Computed values

rhenium/boron arsenide (001) interface | r²SCAN | interface energy per unit area 1.38 J/m^2
NiGa/diamond (001) interface | r²SCAN | interface energy per unit area 4.29 J/m^2
titanium/diamond (001) interface | r²SCAN | interface energy per unit area 1.85 J/m^2
divanadium carbide/silicon (110) interface | r²SCAN | interface energy per unit area 1.40 J/m^2
Nb3Rh/boron phosphide (001) interface | r²SCAN | interface energy per unit area 1.15 J/m^2
europium/InAlP2 (110) interface | r²SCAN | interface energy per unit area -2.08 J/m^2